formula; space group; theory; r.m.s. band velocity at the Fermi level [×10⁶ m/s]; logarithmic moment ωln of the Eliashberg function [meV]; λ-weighted rms phonon frequency √⟨ω²⟩ [meV]; EPC constant λ × second moment of the phonon energy ⟨ω²⟩ [meV²]; median phonon energy weighted by α²F(ω)/ω [meV]; energy of the highest-frequency phonon mode [meV]
BaPd2P4; I4/mmm; DFT-r2SCAN; 0.52; 15; 25; 240; 13; 59
NiTiP; Pnma, orthorhombic; DFT-r2SCAN; 0.19; 24; 28; 290; 22; 51
Ba3Ir4Sn4; I-43m; DFT-r2SCAN; 0.31; 11; 13; 78; 11; 26